Computed values

compound & symmetry & method & result \\
\hline
rhombohedral BN & - & r²SCAN+rVV10 & m$_{h}$* (ab plane) 0.68 m₀; c-axis hole effective mass 4.0 m₀ \\
AgCu(SeO$_{4}$)$_{2}$ & #2 & r2SCAN & hole effective mass at 13° from the b axis 2.5 m₀; hole effective mass at 9° from the c axis 3.2 m₀ \\
CdCl2-type NiCl$_{2}$ & - & r²SCAN+U+rVV10 & m$_{h}$* (ab plane) 1.7 m₀ \\
Ba$_{3}$V$_{4}$(PO$_{4}$)$_{6}$ & #4 & r²SCAN+U & effective mass of holes in the b direction 16 m₀; c-axis hole effective mass 29 m₀ \\
Ba$_{3}$PbV$_{4}$O$_{14}$ & #2 & r2SCAN & hole effective mass at 4° from the b axis 6.9 m₀; hole effective mass at 4° from the normal to the bc plane 32 m₀ \\